DFT results

* Ba2SrB2O6 (space group C2/m): r2SCAN (remark: without LO-TO splitting) highest zone-center phonon 1229 cm⁻¹
* Ca-Ag compound Ca3Ag4 (space group R-3): r2SCAN colour CIELAB (L*) 89, colour CIELAB (a*) 0.00, colour CIELAB (b*) 4, colour CIELAB (C*) 4
* BiIn2SbSe4 (space group P2/m): r2SCAN volume 27.8 Å³ per atom
* hafnium germanide HfGe (space group Pnma): r2SCAN unscreened plasma energy of free electrons 2.66 eV, least unscreened plasma energy over polarisations 2.53 eV, lowest plasmon 18.79 eV, sunlight absorbed by an opaque piece 45 %, daylight through a 10 nm film 25 %, width of hyperbolic range 0.00 eV